DFT results

Calculations on Ni8CuRhAl10 in I4/mmm (+4.5% biaxial strain in the (001) plane) with PBEsol+DMFT yield a largest lasting moment of a d shell in the paramagnet of 0.064 μB, a largest instantaneous moment of a d shell of 1.078 μB and a mass enhancement of the quasiparticles of 1.163.